DFT results

Compound; Symmetry; Functional; Remark; Formation energy [eV/atom]
BaTaO2; C2/m, No. 12; DFT-LDA; doubtful: it includes the strain energy of another functional's geometry; -2.15
Be2SnPbPAs3; P1, No. 1; MACE-MPA-0 (machine-learned potential); -; -0.11
Au2Zn; Cmc21, No. 36; HSE06 hybrid DFT; -; -0.15
PuNi2Si2; I4/mmm, No. 139; r2SCAN meta-GGA; -; -0.74